## InPtTb in P-62m, No. 189
r2SCAN results
remark: 4f moments left out
magnetization M: 0.0 μ_B/atom

## LiMg2Pd5B2 in P4/mbm
r2SCAN results
volume: 13 Å3/atom

## TiCuCl6 in P-42_1m, No. 113
r2SCAN+U results
crystal density: 2.27 g cm⁻³
energy relative to competing phases: 50 meV per atom
N(E_F): 0.07 per eV per atom

## NiLi3F6 in C2/m, No. 12
r2SCAN+U results
remark: the magnetic order is undecided
magnetization M: 0.1 μ_B/atom

## Tl4SiS4 in Cc, No. 9
mBJ results
theoretical TB-mBJ direct–fundamental bandgap difference ΔE_g: 0.17 eV

## Ac3YTe6 in P2_1/m, No. 11
HSE06 results
theoretical E_gap: 0.8 eV

## Hf6CoBi2 in P-62m
PET-MAD, quasi-harmonic to first order (on a structure that the potential relaxed and DFT didn't) results
average linear thermal expansion coefficient at 300 K (machine-learning potential): 9.5 ppm/°C
linear thermal expansion coefficient along the a axis at 300 K from a machine-learning potential: 4.7 ppm/°C
α_b (300 K, MLIP): 4.7 ppm/°C
MLIP-predicted c-axis CTE at 300 K: 19.2 ppm/°C

## SrCsI3 in Cmcm, No. 63
r2SCAN results
crystal density: 4.11 g cm⁻³
energy relative to competing phases: -18 meV per atom
cohesive energy: 3.17 eV per atom
experiment: SrCsI3 (Cmcm): density = 4.25 g/cm³ (single crystal, Eu-doped)